Simulation summary

Formula	Symmetry	Case	Functional	Result
BaAgScTe3	P21/m	-	r2SCAN+rVV10	mean phonon frequency (Ag) 83 cm-1; mean phonon frequency (Ba) 81 cm-1; mean phonon frequency (Sc) 173 cm-1; mean phonon frequency (Te) 99 cm-1
L12 Ni3Al	-	biaxial ε_∥ = -0.8%, (001) plane	r2SCAN	volume 11 Å³/atom